Computed values

Formula; Space group; Method; Remark; Result
BaSrRh6Zn4; P6/mmm; r2SCAN; -; "unit cell volume (12 atoms) 212.9 Å³; volume per atom 17.74 Å³"
ZnGa2SnN4; Pm; r2SCAN; -; unit cell volume (8 atoms) 99.79 Å³
Mg3ZnHf4Co6; Pm; HSE06; -; unit cell volume (14 atoms) 217.9 Å³
Cd2SSe; C2/m; PET-OMat-S (machine-learned potential); -; "unit cell volume 357.8 Å³; number of atoms in the cell 16"
Y3Sb2Te; Immm; r²SCAN+rVV10; -; unit cell volume (12 atoms) 352.2 Å³
In3NPAs; P3m1; PBEsol; -; "unit cell volume (6 atoms) 136.3 Å³; volume per atom 22.72 Å³"
Sn2Ge5Si; Pmm2; PBEsol; -; "unit cell volume 202.1 Å³; number of formula units Z 1"
WNbSeSTe2; P3m1; rVV10; -; "unit cell volume 143.8 Å³; number of atoms in the cell 6"
H4PbAsCl3; R3; SCAN+rVV10; -; unit cell volume (hexagonal axes, 27 atoms) 533.0 Å³
MgZrAs2Se6; R3; r²SCAN+rVV10; -; unit cell volume (hexagonal axes, Z = 3) 751.2 Å³
InGa; Pm-3m; PET-OMat-S (machine-learned potential); -; "unit cell volume 47.20 Å³; number of atoms in the cell 2"
RbFeF6; R-3m; r2SCAN; -; "unit cell volume (hexagonal axes) 360.1 Å³; number of formula units Z 3; volume per atom 15.00 Å³"
RuCo2Rh3Al6; Pmm2; PBEsol; -; unit cell volume (12 atoms) 150.5 Å³
Nb5Si3; P63/mcm; PBEsol; -; unit cell volume (Z = 2) 254.7 Å³
Sc3InN4; C2/m; PET-OMat-S+D3(BJ) (machine-learned potential); -; "unit cell volume 185.4 Å³; number of atoms in the cell 16"
BaCaO2; Pnma; HSE06; -; "unit cell volume 281.1 Å³; number of atoms in the cell 16"
N2IO6Br; C2; r²SCAN+D4; -; "unit cell volume 375.6 Å³; number of formula units Z 2; volume per atom 18.78 Å³"
LiO2 (lithium superoxide); Immm; CHGNet 0.3.0 (machine-learned potential); doubtful: it relaxed to a cell whose proportions differ from the given one's by over 8%; unit cell volume (12 atoms) 120.4 Å³
Ga5P3AsSb; R3m; GFN1-xTB (tight binding); -; "unit cell volume (hexagonal axes) 720.1 Å³; number of formula units Z 3"
Y2ScInN4; Cmmm; r2SCAN; -; "unit cell volume 215.3 Å³; number of formula units Z 2; volume per atom 13.46 Å³"
SrRuO2S; P4/mmm; PBE; -; unit cell volume (Z = 1) 78.18 Å³
Sn7Se5Te2; R-3m; HSE06; -; "unit cell volume (hexagonal axes) 1197 Å³; number of atoms in the cell 42; volume per atom 28.49 Å³"
K4Pb2S2TeSe; Pm; PET-OMAD-S (machine-learned potential); -; "unit cell volume 369.8 Å³; number of formula units Z 1"
CsAsO2 (cesium metaarsenite); Ama2; r²SCAN+rVV10; -; unit cell volume (Z = 4) 384.8 Å³
GaAlN2; P-4m2; r2SCAN; -; "unit cell volume 87.31 Å³; number of atoms in the cell 8; volume per atom 10.91 Å³"
BiInTe3; P2_1/m; r²SCAN+rVV10; -; "unit cell volume 332.5 Å³; number of formula units Z 2"
Cu3BiS4; Pmn21; r2SCAN; -; "unit cell volume (16 atoms) 322.5 Å³; volume per atom 20.16 Å³"
Ta2V4C3N3; P3m1; MACE-MPA-0 (machine-learned potential); -; unit cell volume (Z = 1) 114.9 Å³
PbGe15O32; Cmmm; r2SCAN; -; "unit cell volume 919.7 Å³; number of formula units Z 2; volume per atom 9.580 Å³"
Ag3PdGaO4; P2_1/m; r2SCAN; -; "unit cell volume (72 atoms) 946.8 Å³; volume per atom 13.15 Å³"
Pd2AgSn; P4/mmm; r2SCAN; -; unit cell volume (4 atoms) 67.76 Å³
PrOs2; P63/mmc; r²SCAN+rVV10; -; "unit cell volume 225.6 Å³; number of formula units Z 4; volume per atom 18.80 Å³"